Calculated properties

DFT-r2SCAN predicts that orthorhombic AlCuS$_{2}$ (No. 43) has a unit cell volume of 586.4 Å³ and a number of atoms in the cell of 32. DFT-PBEsol gives SrAlSi (P-6m2) a unit cell volume of 72.47 Å³, a number of atoms in the cell of 3 and a volume per atom of 24.16 Å³. r²SCAN+rVV10 gives trigonal MnSeTe (No. 156) a unit cell volume (Z = 1) of 70.43 Å³. Stillinger-Weber (force field) gives tetragonal Hg$_{2}$CdZnS$_{4}$ (No. 111) a unit cell volume of 189.5 Å³, a number of atoms in the cell of 8 and a volume per atom of 23.69 Å³. DFT-r2SCAN predicts that rhombohedral Ni$_{9}$MgLa$_{2}$ (No. 160) has a unit cell volume (hexagonal axes) of 514.4 Å³ and a number of atoms in the cell of 36. EAM (force field) gives tetragonal W$_{2}$TaTi (No. 123) a unit cell volume (Z = 1) of 66.74 Å³. vdW-DF3-opt2 gives double perovskite WNiBa$_{2}$O$_{6}$ a unit cell volume of 522.4 Å³ and a number of atoms in the cell of 40. DFT-PBEsol gives cubic TiCaO$_{3}$ (No. 221) a unit cell volume of 56.76 Å³ and a number of atoms in the cell of 5. DFT-r2SCAN gives rhombohedral Pt (No. 166) a unit cell volume (hexagonal axes) of 138.3 Å³, a number of atoms in the cell of 9 and a volume per atom of 15.36 Å³. PET-OMAD-S (machine-learned potential) predicts that monoclinic Zn$_{6}$SSe$_{5}$ (No. 8) has a unit cell volume of 523.5 Å³, a number of formula units Z of 2 and a volume per atom of 21.81 Å³. r²SCAN+D4 gives rhombohedral NH$_{3}$OF$_{4}$ (No. 146) a unit cell volume (hexagonal axes, 27 atoms) of 352.9 Å³. rev-vdW-DF2 gives monoclinic H$_{4}$SnN$_{2}$F$_{2}$ (No. 12) a unit cell volume of 171.1 Å³ and a number of formula units Z of 2. PBEsol+U predicts that trigonal ZnCd$_{3}$S$_{2}$Se$_{2}$ (No. 156) has a unit cell volume of 198.9 Å³ and a number of atoms in the cell of 8. optB88-vdW gives 2H-VSe$_{2}$ (No. 194) a unit cell volume (Z = 2) of 124.6 Å³. DFT-r2SCAN predicts that monoclinic Co$_{4}$Fe$_{5}$Ge (No. 12) has a unit cell volume of 231.1 Å³ and a number of formula units Z of 2. PET-OMAD-S (machine-learned potential) gives orthorhombic Nb$_{2}$Sr$_{2}$O$_{7}$ (No. 36) a unit cell volume (Z = 4) of 603.2 Å³.